Simulation summary

When intermetallic Zr$_3$Cu$_2$Ga$_4$ (space group #12) is calculated with r2SCAN, the principal component of the electric field gradient at the copper site is 1.69 ×10²¹ V/m², the copper electric field gradient (EFG) asymmetry parameter is 0.49, the magnitude of the Cu quadrupole coupling constant is 8.98 MHz and the highest NQR transition frequency for Cu is 4.67 MHz.
We ran r2SCAN+rVV10 on francium potassium gold antimonide (FrK$_2$Au$_3$Sb$_2$) (space group #166) and found that its enthalpy of formation is -0.5 eV atom⁻¹.
We ran r2SCAN on uranium tungsten boride (UWB$_4$) (space group #65) and found that its enthalpy of formation is -0.5 eV atom⁻¹.
We ran r2SCAN+rVV10 on rubidium dysprosium erbium sulfide (Rb$_3$Dy$_2$ErS$_6$) (space group #12) and found that its effective mass of electrons is 0.53 mₑ.
We ran r2SCAN on ZrSnSb (space group P4/nmm) and found that its compression modulus is 93 GPa.
We ran r2SCAN+rVV10 on niobium boride (Nb$_2$B$_3$) (space group #63) and found that its compression modulus is 291 GPa.
When the (010) surface plane of nickel palladium silicide (Ni$_7$PdSi$_8$) (space group #2) (top layer Ni, then Si, Si, Ni, Si and Pd) is calculated with r2SCAN, the E$_{vac}$ − E$_F$ is 4.8 eV.
When BaNiNpO6 (space group C2) (at 600 K) is calculated with r2SCAN+U, the phononic part of the thermal conductivity for heat flow along the crystallographic a axis is 1.7 W/mK, the lattice thermal conductivity along the b axis is 1.8 W/mK and the lattice thermal conductivity along [001] is 1.3 W/mK.
We ran r2SCAN+rVV10 on RbCeSnSe3 (space group P21/m) and found that its electron DOS mass m$_{de}$ is 0.56 mₑ, its 300 K effective density of conduction-band states N$_C$ is 1.1e+19 per cm³, its energy difference from the first conduction band to the next with the same spin is 0.50 eV, its E$_{CBM}$(opposite spin) − E$_{CBM}$ is 0.03 eV, its valence-band density-of-states effective mass is 18 mₑ and its N$_V$ (300 K) is 1.9e+21 per cm³.
We ran r2SCAN+rVV10 on C$_{18}$H$_{18}$N$_8$Pd (space group #2) and found that its NN C–H separation is 1.08 Å, its NN C–N separation is 1.34 Å, its first-neighbor distance r(N–N) is 1.34 Å and its NN Pd–N separation is 1.99 Å.
We ran r2SCAN+U on CoMnGaO4 (space group P4122) and found that its magnitude of the Mn quadrupole coupling constant is 35.9 MHz, its highest NQR transition frequency for Mn is 10.2 MHz, its principal component of the electric field gradient at the gallium site is 5.66 ×10²¹ V/m², its gallium electric field gradient (EFG) asymmetry parameter is 0.47, its magnitude of the Ga quadrupole coupling constant is 23.4 MHz and its highest NQR transition frequency for Ga is 12.1 MHz.
We ran r2SCAN+rVV10 with HSE06 band edges on Va$_{\mathrm{S}}$ in In1 S1 Sb1 (space group #12) and found that its emission FWHM at room temperature for hole capture in charge state -1 is 0.34 eV.
When Zr3CoAl3Ge2 (space group P-62m) is calculated with r2SCAN, the 4d orbital population per Zr atom (occupied states) is 3.2, the band center ε_4d − E$_F$ of occupied Zr states is -2.52 eV, the 3d orbital population per Co atom (occupied states) is 7.9, the band center ε_3d − E$_F$ of occupied Co states is -2.26 eV, the 3p orbital population per Al atom (occupied states) is 2.2 and the band center ε_3p − E$_F$ of occupied Al states is -3.96 eV.
When Ti3Pd7 (space group C2/m) is calculated with r2SCAN, the volume dependence of the magnetic moment, ∂ln m/∂ln V is 2.50 and the bulk modulus is 189 GPa.
When orthorhombic acetic acid (C$_2$H$_4$O$_2$) is calculated with r2SCAN+rVV10 (remark: without LO-TO splitting), the highest optical phonon frequency at Γ is 3169 cm-1.
We ran r2SCAN+rVV10 on intermetallic NdDy$_3$ (space group #194) and found that its density ρ is 8.06 g cm⁻³ and its N(E$_F$) is 1.18 per eV per atom.
We ran r2SCAN on Ag1 Sb1 Se3 (space group #63) and found that its computed band gap E$_g$ is 0.0 eV.
When zirconium tantalum aluminum carbide (ZrTaAlC) (space group #187) is calculated with r2SCAN, the maximum ρλ over the transport axes is 20.7 ×10⁻¹⁶ Ω m².
We ran r2SCAN on L12 ZrPt$_3$ and found that its bulk resistivity at room temperature is 11 μΩ-cm.
We ran r2SCAN+U shifted to the HSE06 gap on lithium manganese chromium oxide (Li$_5$Mn$_2$CrO$_8$) (space group #12) and found that its computed absorption onset relative to the band gap is 0.72 eV, its photon energy at which the direct absorption coefficient reaches 10 μm⁻¹ is 3.94 eV, its coefficient of direct absorption for 589 nm light is 0.00 per μm and its η$_{max}$ of an ideal 0.5 μm thick solar cell (direct transitions only) is 6.5 %.
We ran r2SCAN on indium tin silicide (In$_2$Sn$_3$Si$_2$) (space group #36) and found that its net magnetization is 0.0 Bohr magnetons per atom.
We ran PET-OMat-S (machine-learned potential) on Zn4SSe2Te (space group P-4m2) and found that its V/N is 24 Å3/atom.
We ran HSE06+SOC on SbAsTeSe2 (space group R3m) and found that its thermoelectric power of the undoped crystal parallel to the a axis at room temperature is -291 μV/K, its thermoelectric power of the undoped crystal parallel to the a axis at 600 K is -120 μV/K, its thermoelectric power of the undoped crystal parallel to the a axis at 900 K is -78 μV/K, its intrinsic c-axis thermopower at room temperature is 129 μV/K, its intrinsic c-axis thermopower at 600 K is 196 μV/K and its intrinsic c-axis thermopower at 900 K is 190 μV/K.
We ran r2SCAN on Fe6PdPt5 (space group Immm) and found that its volume dependence of the magnetic moment, ∂ln m/∂ln V is 0.41 and its bulk modulus is 210 GPa.